Calculated properties

GaSc5N6 (No. 187) by PET-OMat-S (machine-learned potential) -> volume of the unit cell (Z = 1) 159.3 Å³, volume per atom 13.27 Å³
Ni2CrGa3O8 (No. 1) by PBE+U -> volume of the unit cell 302.7 Å³, number of atoms in the cell 28
SnSi3 (P-4m2) by SCAN -> volume of the unit cell (4 atoms) 92.97 Å³
β-Ge3N4 (No. 176) by AM05 -> volume of the unit cell (Z = 2) 172.9 Å³
ScGa2Al3N6 (No. 12) by PET-MAD-S 1.6 (machine-learned potential) -> volume of the unit cell (Z = 2) 218.4 Å³, volume per atom 9.098 Å³
Mn3RhN (No. 221) by SevenNet-0 (machine-learned potential) -> volume of the unit cell 59.06 Å³, number of formula units Z 1
ZrTiN2 (No. 166) by GGA-PBEsol -> volume of the unit cell (hexagonal axes) 126.6 Å³, number of formula units Z 3
Ca2MgTeS2 (No. 15) by HSE -> volume of the unit cell 586.6 Å³, number of atoms in the cell 24
LuCu4In (F-43m) by GGA-PBE -> volume of the unit cell 372.2 Å³, number of atoms in the cell 24, volume per atom 15.51 Å³
Sc3Sb2P (No. 70) by r²SCAN -> volume of the unit cell 2213 Å³, number of atoms in the cell 96, volume per atom 23.05 Å³
In4P3As (No. 156) by LDA -> volume of the unit cell 201.4 Å³, number of formula units Z 1
ScFe2BiO6 (R3) by GGA-PBEsol -> volume of the unit cell (hexagonal axes) 327.9 Å³, number of formula units Z 3, volume per atom 10.93 Å³
CaHfF6 (C2/m) by HSE -> volume of the unit cell (Z = 2) 310.7 Å³
In3Al5Sb7As (No. 160) by GGA-PBEsol -> volume of the unit cell (hexagonal axes, 48 atoms) 1459 Å³
TiRu6Al5 (No. 65) by r²SCAN -> volume of the unit cell 323.0 Å³, number of formula units Z 2
Hf2ZrO6 (No. 162) by r2SCAN+D4 -> volume of the unit cell 127.4 Å³, number of formula units Z 1, volume per atom 14.16 Å³
HfTiB2 (No. 26) by PET-OMat-S (machine-learned potential) -> volume of the unit cell (8 atoms) 94.82 Å³
Sm4O4Se3 (No. 38) by r2SCAN+rVV10 -> volume of the unit cell (Z = 2) 419.3 Å³, volume per atom 19.06 Å³
CuInSiTe4 (No. 82) by GGA-PBEsol -> volume of the unit cell 424.3 Å³, number of formula units Z 2
Hf2SnGeO8 (No. 71) by r2SCAN+rVV10 -> volume of the unit cell 276.3 Å³, number of formula units Z 2
CePdP (No. 194) by r2SCAN+rVV10 -> volume of the unit cell (Z = 2) 121.4 Å³, volume per atom 20.23 Å³
Li2CuPS4 (No. 7) by r²SCAN -> volume of the unit cell (Z = 2) 298.2 Å³, volume per atom 18.64 Å³
KCaFe4P4 (P4/mmm) by r²SCAN -> volume of the unit cell (Z = 1) 171.6 Å³, volume per atom 17.16 Å³
RbSbF6 (No. 148) by HSE -> volume of the unit cell (hexagonal axes) 425.3 Å³, number of formula units Z 3